DFT results

## Ta3CoB5 in P-62m
DFT-r2SCAN results
strain at the best match to ZnO(0001) that keeps its symmetry: 0.60 %
smallest cell that fits ZnO(0001) within 2%: 18 Å²
strain at the best simple match to ZnO(0001) that keeps its symmetry: 0.60 %
strain at the best simple match to ZnO(0001): 0.60 %